When P4/nmm TaMoN(001) on P-3m1 TiS2(0001) is calculated with r2SCAN+rVV10 with HSE06 band edges (remark: this method failed a lab check: a barrier's change between two metals on one substrate), the Schottky barrier height for electrons is 0.24 eV and the Schottky barrier height for holes is 0.38 eV.

When Li3Fe2Cl8 (space group C2/m) is calculated with r2SCAN+U, the ΔH$_{f}$ is -1.50 eV/atom.

We ran r2SCAN meta-GGA on Ba$_{2}$GdBiO$_{6}$ (space group C2/m) and found that its m$_{e}$* (DOS) is 0.49 m0, its conduction band effective density of states N$_{c}$ at 300 K is 8.7e+18 per cm³, its gap to the next-higher conduction band in the same spin channel is 1.05 eV, its hole effective mass is 2.4 m0, its effective hole mass for density of states calculations is 4.3 m0 and its effective density of states in the valence band at 300 K is 2.2e+20 per cm³.

When a random solid solution of Zn$_{x}$Pt$_{1-x}$O (x = 0.875) (space group P6$_{3}$mc) is calculated with r2SCAN meta-GGA (remark: The cell didn't keep the structure that is given, since its atoms moved up to 1.1 Å from their sites, so its values are those of a distorted form), the average Zn–O bond length is 1.99 Å and the average Pt–O bond length is 2.24 Å.